## orthorhombic Cs₅Co₂O₇ (Cmce, no. 64)
r2SCAN+U results
total magnetic moment: 1.00 μB/formula unit

## tetragonal UGeS (P4/nmm, no. 129)
HSEsol results
remark: other calculations of this phase find no net moment
total magnetic moment: 2.07 μB/formula unit

## rhombohedral CoCrF₆ (R3̄, no. 148)
HSE06 results
remark: not the ground state
total magnetic moment: 7.00 μB/formula unit

## Ba2GdO4 (I4/mmm)
r2SCAN results
total magnetic moment: 6.00 μB/formula unit

## trigonal TiVCN (P3m1, no. 156)
WC results
remark: another spin order may be lower
total magnetic moment: 0.74 μB/formula unit

## tetragonal CaZr₂Ir₂ (I4/mmm, no. 139)
r2SCAN results
total magnetic moment: 0.00 μB/formula unit

## cubic Ag₂CoAl (Fm3̄m, no. 225)
r2SCAN+rVV10 results
remark: another spin order may be lower
total magnetic moment: 1.62 μB/formula unit

## rhombohedral FeNiO₃ (R3̄, no. 148)
PBE results
total magnetic moment: 0.00 μB/formula unit

## Mg3Ta2N4 (Cm)
r2SCAN results
total magnetic moment: 0.00 μB/formula unit

## RbGeCl3 (P21/m)
r2SCAN+rVV10 results
total magnetic moment: 0.00 μB/formula unit

## trigonal GeBr₂ (germanium(II) bromide) (P3̄m1, no. 164)
r2SCAN+rVV10 results
total magnetic moment: 0.00 μB/formula unit

## monoclinic Na₂TiO₃ (C2/m, no. 12)
r2SCAN results
total magnetic moment: 0.00 μB/formula unit

## hexagonal NaTaSe₂ (P6₃/mmc, no. 194)
r2SCAN+rVV10 results
total magnetic moment: 0.00 μB/formula unit

## AgIn2 (Fm-3m)
r2SCAN results
total magnetic moment: 0.00 μB/formula unit

## orthorhombic Ta₂Ir₅Mn (Amm2, no. 38)
r2SCAN results
remark: another spin order may be lower
total magnetic moment: 3.12 μB/formula unit

## trigonal MnTi₂S₆ (P3̄m1, no. 164)
r2SCAN results
remark: the magnetic order is undecided
total magnetic moment: 3.00 μB/formula unit